DFT results

r2SCAN gives Zr$_4$CuAs (space group P4/mcc, No. 124) a unit cell volume (12 atoms) of 234.4 Å³.
r2SCAN gives Zr5Pb4 (space group P63/mcm) a volume of the conventional unit cell (Z = 2) of 420.3 Å³.